At the PBEsol level, hexagonal InRhY [P$\bar{6}$2m, hexagonal] shows a cell volume (9 atoms) of 185.1 Å³ and a volume per atom of 20.57 Å³.
At the LDA level, trigonal Pb$_2$BO$_3$Br [P321, trigonal] shows a cell volume (Z = 1) of 135.4 Å³.
According to PET-MAD-S 1.6 (machine-learned potential), monoclinic magnesium metagermanate (MgGeO$_3$) [C2/m, monoclinic] has a cell volume of 216.5 Å³ and a number of atoms in the cell of 20.
According to r2SCAN, tetragonal Rh$_2$LiP$_2$ [I4/mmm, tetragonal] has a cell volume of 146.2 Å³ and a number of formula units Z of 2.
According to r²SCAN+rVV10, Sc2Si2O7 [P21/m] has a cell volume of 244.0 Å³, a number of atoms in the cell of 22 and a volume per atom of 11.09 Å³.
According to r2SCAN, orthorhombic Mo$_3$Nb$_3$B$_4$ [Amm2, orthorhombic] has a cell volume (20 atoms) of 240.0 Å³.
According to vdW-DF3-opt2, 1T-niobium ditelluride [P$\bar{3}$m1, trigonal] has a cell volume (3 atoms) of 79.79 Å³.
According to HSE06+D3(BJ), triclinic C$_{10}$H$_{12}$Sb$_2$O$_4$ [P$\bar{1}$, triclinic] has a cell volume (28 atoms) of 325.0 Å³ and a volume per atom of 11.61 Å³.
According to BEEF-vdW, B20 SnRh has a cell volume of 142.9 Å³, a number of atoms in the cell of 8 and a volume per atom of 17.86 Å³.
According to rev-vdW-DF2, trigonal ZrSSe [P3m1, trigonal] has a cell volume of 71.46 Å³ and a number of formula units Z of 1.
At the r2SCAN level, tetragonal In$_3$Y$_6$O$_2$ [I4/mmm, tetragonal] shows a cell volume (Z = 2) of 541.4 Å³ and a volume per atom of 24.61 Å³.
According to SevenNet-0 (machine-learned potential), YScSe2O6F2 [Pm] has a cell volume (12 atoms) of 191.6 Å³ and a volume per atom of 15.97 Å³.
At the vdW-DF3-opt2 level, trigonal CdYCsCl$_6$ [P312, trigonal] shows a cell volume (Z = 1) of 304.2 Å³.
According to r2SCAN, rhombohedral InBa$_8$N$_4$ [R$\bar{3}$m, rhombohedral] has a cell volume (hexagonal axes) of 1408 Å³ and a number of atoms in the cell of 39.
At the r2SCAN level, tetragonal AlLi$_5$Se [P4/mmm, tetragonal] shows a cell volume of 123.5 Å³ and a number of formula units Z of 1.
At the PBEsol level, CsGeH3 [R3m] shows a cell volume (hexagonal axes, 15 atoms) of 273.9 Å³.
According to PBEsol, cubic MoPbSr$_2$O$_6$ [Fm$\bar{3}$m, cubic] has a cell volume of 620.1 Å³ and a number of atoms in the cell of 40.
According to PET-OMat-S (machine-learned potential), tetragonal Ag$_2$MgGeSe$_4$ [I$\bar{4}$, tetragonal] has a cell volume of 426.3 Å³, a number of formula units Z of 2 and a volume per atom of 26.64 Å³.
According to r2SCAN, tetragonal Ba$_3$SiO [I4/mcm, tetragonal] has a cell volume (20 atoms) of 615.4 Å³.
According to rev-vdW-DF2, trigonal ordered AlSe$_{0.5}$S$_{0.5}$ [P3m1, trigonal] has a cell volume of 104.6 Å³, a number of atoms in the cell of 4 and a volume per atom of 26.14 Å³.
According to PBEsol, Hf6GaSb2 [P-62m] has a cell volume of 185.3 Å³, a number of atoms in the cell of 9 and a volume per atom of 20.59 Å³.
At the r²SCAN+U level, Nd4NiMn3O12 [P-1] shows a cell volume of 234.0 Å³, a number of formula units Z of 1 and a volume per atom of 11.70 Å³.
At the PBEsol level, hexagonal GaNi$_6$Nb [P$\bar{6}$m2, hexagonal] shows a cell volume (Z = 1) of 91.61 Å³.
According to PBE, hexagonal cesium magnesium chloride has a cell volume (10 atoms) of 300.6 Å³ and a volume per atom of 30.06 Å³.
At the PBEsol level, monoclinic BiInS$_2$ [P2/c, monoclinic] shows a cell volume (Z = 2) of 201.5 Å³.
According to r2SCAN, monoclinic ordered In$_{0.5}$GaAl$_{0.5}$S$_3$ [C2/c, monoclinic] has a cell volume of 815.6 Å³ and a number of atoms in the cell of 40.
According to r2SCAN, trigonal In$_2$Rh$_3$Mg [P$\bar{3}$m1, trigonal] has a cell volume of 95.21 Å³ and a number of atoms in the cell of 6.
According to r2SCAN, La2AsTe [R-3m] has a cell volume (hexagonal axes, 12 atoms) of 383.3 Å³.
According to PBEsol, PbMn2SeTe2 [P3m1] (remark: not the ground state) has a cell volume of 189.5 Å³ and a number of atoms in the cell of 6.
According to r2SCAN, orthorhombic PdMgAs [Pnma, orthorhombic] has a cell volume of 206.4 Å³ and a number of atoms in the cell of 12.
According to r2SCAN, cubic cesium dodecaborate (Cs$_2$B$_{12}$H$_{12}$) [Fm$\bar{3}$, cubic] has a cell volume (104 atoms) of 1432 Å³.
At the r2SCAN level, orthorhombic Al$_2$PdCaGe [Fmm2, orthorhombic] shows a cell volume of 379.3 Å³ and a number of formula units Z of 4.